{"compound": "InAl4N5", "space_group": "No. 119", "method": "DFT-r2SCAN", "net magnetic moment [μB/formula unit]": 0.00}
{"compound": "LuWN3", "space_group": "No. 11", "method": "DFT-r2SCAN", "total magnetic moment per formula unit [μB]": 0.00}
{"compound": "arsenic nitride", "space_group": "No. 29", "method": "r2SCAN+rVV10", "net magnetic moment [μB per formula unit]": 0.00}
{"compound": "Ra2P2PoS5", "space_group": "No. 2", "method": "r2SCAN+rVV10", "total magnetic moment [μB per formula unit]": 0.00}
{"compound": "CsLi4Mg2V3Si12O36", "space_group": "No. 5", "method": "DFT-r2SCAN", "magnetic moment [μB per formula unit]": 0.00}
{"compound": "RbHf2N3", "space_group": "No. 164", "method": "r2SCAN+rVV10", "magnetic moment [μB per formula unit]": 0.00}
{"compound": "CsTa3O6(SeO3)2", "space_group": "P-3m1", "method": "DFT-PBE", "magnetic moment [μB/formula unit]": 0.00}
{"compound": "Rh2TiS4", "space_group": "C2/m", "method": "DFT-r2SCAN", "total spin moment per formula unit [μB]": 0.00}
{"compound": "Cs2CaCdCl6", "space_group": "No. 225", "method": "r2SCAN+rVV10", "magnetic moment per formula unit [μB]": 0.00}
{"compound": "Y4NiTeSe2", "space_group": "P2/m", "method": "r2SCAN+rVV10", "net moment [μB/formula unit]": 0.00}
{"compound": "PbNd2Si2Se8", "space_group": "No. 9", "method": "r2SCAN+rVV10", "remark": "4f moments left out", "net magnetic moment [μB per formula unit]": 0.00}
{"compound": "MgAu6Ga2", "space_group": "No. 189", "method": "DFT-PBE", "total spin moment [μB per formula unit]": 0.00}